Computed values

rVV10 gives Sn₂Ge₂SSe₃ (Pm) a conventional cell volume of 209.9 Å³ and a number of atoms in the cell of 8.
PET-MAD-S 1.6 (machine-learned potential) predicts that Pt₃Cd₂ (C2/m) has a conventional cell volume of 167.9 Å³ and a number of atoms in the cell of 10.
PBEsol predicts that Pb₃SnTi₂O₉ (Cmmm) has a conventional cell volume (Z = 2) of 376.8 Å³.
PBEsol predicts that MnNiAs₂O₆ (R3m) has a conventional cell volume (hexagonal axes, 30 atoms) of 354.1 Å³.
r2SCAN+D3(BJ) predicts that scheelite thorium orthogermanate has a conventional cell volume (Z = 4) of 304.3 Å³.
HSE06 gives CdScAu (P-62m) a conventional cell volume (Z = 3) of 181.3 Å³ and a volume per atom of 20.15 Å³.
optB88-vdW gives TiCrRu₅Ir (Amm2) a conventional cell volume (Z = 2) of 223.9 Å³.
PET-MAD-S 1.6 (machine-learned potential) gives MgPbSnSe₃ (P3m1) a conventional cell volume (Z = 1) of 155.0 Å³ and a volume per atom of 25.84 Å³.
PBE+D3(BJ) gives indium(II) selenide (R3m) a conventional cell volume (hexagonal axes, 12 atoms) of 348.3 Å³.
SevenNet-l3i5 (machine-learned potential) gives Ta₆AgAu₃ (Amm2) a conventional cell volume (20 atoms) of 361.8 Å³.
r2SCAN gives Na₂LiNb₃O₆ (Cm) a conventional cell volume of 255.1 Å³, a number of formula units Z of 2 and a volume per atom of 10.63 Å³.
PBEsol predicts that SnGe3S4 (Pmmm) has a conventional cell volume of 161.8 Å³ and a number of formula units Z of 1.
r2SCAN gives neodymium dititanate (P2₁/c) a conventional cell volume (Z = 4) of 545.2 Å³ and a volume per atom of 12.39 Å³.
CHGNet 0.3.0 (machine-learned potential) gives Ca₃Mo₂O₇ (I4/mmm) a conventional cell volume of 324.5 Å³ and a number of formula units Z of 2.
MACE-MPA-0 (machine-learned potential) predicts that LaYAl₂O₆ (Imm2) has a conventional cell volume of 216.9 Å³ and a number of atoms in the cell of 20.
rev-vdW-DF2 gives Bi2OS2 (P4/nmm) a conventional cell volume of 219.7 Å³ and a number of formula units Z of 2.